Calculated properties

Ba1 Cu2 Ge1 S3 Se1 (P1), under biaxial strain of +2% in the (100) plane, other dimensions fixed | DFT (PBEsol) (remark: without LO-TO splitting) | highest zone-center phonon frequency: 370 cm-1
Cd1 O6 Ti1 W1 (P312) | hybrid DFT (HSE06) (remark: without LO-TO splitting) | highest zone-center phonon frequency: 823 cm-1
Na2CdSnO4 (P2/m) | r²SCAN shifted to the HSE06 gap | refractive index at long wavelengths: 1.86 | electronic permittivity: 3.48 | refractive index at 589 nm: 1.91 | birefringence at long wavelengths: 0.083 | birefringence at 589 nm: 0.091 | Abbe number: 26
Cr1 Mo2 O8 Tl1 (Pnma) | r²SCAN+U and HSE06 | highest polar longitudinal frequency: 1007 cm-1
Cs1 Fe1 S2 (Immm) | DFT (r2SCAN) | mean field temperature: 2010 K | Curie Weiss temperature: -2330 K
I8 Mn3 V1 (R-3m) | r²SCAN+U+rVV10 shifted to the HSE06 gap | refractive index at 589 nm (across c): 2.28 | refractive index at 589 nm (along c): 2.20
Br6 K1 Pu1 Rb2 (P2_1/c) | r²SCAN+rVV10 | magnetisation: 0.16 T
C9H12INO3 (P2_1) | r²SCAN+rVV10 | energy above hull: 173 meV/atom | cohesive energy: 4.65 eV/atom | density: 1.97 g/cm³ | formation energy with spin-orbit coupling: -0.335 eV/atom
MoN2 (P-6m2), +0.75% biaxial strain in the (0001) plane | PBEsol on HSE06 bands + SOC | electron mobility at 300 K (mean over directions): 866.3 cm²/(V s) | electron mobility at 300 K (in the strained plane, on average): 1022 cm²/(V s) | electron mobility at 300 K (normal to the strained plane): 555.0 cm²/(V s) | hole mobility at 300 K (mean over directions): 2782 cm²/(V s) | hole mobility at 300 K (in the strained plane, on average): 1865 cm²/(V s) | hole mobility at 300 K (normal to the strained plane): 4617 cm²/(V s)
ZrMo2O8(001) (C2/c) on Sr2Nb2O7(010) (Cmc2_1) | r²SCAN+rVV10 with HSE06 band edges | valence offset (film less substrate): -0.586 eV | conduction offset (film less substrate): -0.308 eV
Cs2GeCl6 (Fm-3m), S on Cl's site | r²SCAN+rVV10 with HSE06 band edges | zero phonon line (hole capture at charge -1): 2.68 eV | relaxation energy (hole capture at charge -1): 0.68 eV | mean phonon energy (hole capture at charge -1): 30 meV | lower bound on the Huang Rhys factor (hole capture at charge -1): 22.7 | classical barrier to nonradiative capture (hole capture at charge -1): 1.48 eV | emission peak if radiative (hole capture at charge -1): 2.00 eV
Li2 N2 Sn1 (P-3m1) | hybrid DFT (HSE06) | theoretical band gap: 3.18 eV
Ni9 Y2 Zr1 (R-3m) | DFT (r2SCAN) | elastic constant (C11): 246 GPa | elastic constant (C12): 119 GPa | elastic constant (C13): 101 GPa | elastic constant (C33): 257 GPa | elastic constant (C44): 61.2 GPa | elastic constant (C14): 10.0 GPa
Bi1 O6 V1 Zn2 (P-1) | DFT (r2SCAN) | rms displacement along one axis at 0 K (Bi): 0.032 Å | rms displacement along one axis at 0 K (Zn): 0.045 Å | rms displacement along one axis at 0 K (V): 0.039 Å | rms displacement along one axis at 0 K (O): 0.061 Å
Ag2 Pd3 Zn1 (P4/mmm) | PET-OMat-S (machine-learned potential) | formation energy: -0.26 eV/atom
ordered LaP0.25As0.25Sb0.5 (P2/m), +1% strain along the [001] axis, no transverse cell relaxation | DFT (PBEsol) | theoretical band gap: 0.00 eV
HoRh(100) (Pm-3m)/NiSi(011) (Pnma), fit 2 | r²SCAN+rVV10 | work of separation: 4.03 J/m² | shortest distance across: 2.37 Å | contact potential: -0.568 eV
Na2 Ni1 S4 V1 (P-1) | DFT (r2SCAN) | volume: 21.5 Å³/atom
potassium hexafluorobismuthate (P312) | DFT (PBEsol) | mean electron effective mass: 1.73 m_e
Y3In3TiS8 (R-3m), at 300 K | r²SCAN+rVV10 | frequency below which heat is carried (50%): 113 cm-1 | frequency below which heat is carried (90%): 238 cm-1
ordered Sn0.125Si0.875 (I-42m) | GW (G0W0 from PBE) | theoretical smallest direct gap: 1.076 eV
Lu2ZnO4 (C2/m) | DFT (r2SCAN) | rms displacement at 298 K (O, a): 0.073 Å | rms displacement at 298 K (O, b): 0.080 Å | rms displacement at 298 K (O, c): 0.075 Å
SnSi3 (Pmmn), -0.75% biaxial strain in the (010) plane | PET-OMat-S (machine-learned potential) | volume: 23.5 Å³/atom
LaMg2NbN4 (Pmn21), O on N's site, site 4b at 0.22 0.66 0.61 | r²SCAN with HSE06 band edges (remark: further charges may be stable) | transition level above valence band (+1/0): 2.97 eV | transition level below conduction band (+1/0): 0.54 eV